## Fe3CoPdNi (Cm), (010) surface, 3.6 Å film
EAM (force field) results
surface energy: 1.75 J/m²

## trigonal LiTh4Sb2Te3 (P-3m1), (0001) surface plane
r2SCAN+rVV10 results
surface energy: 0.44 J/m²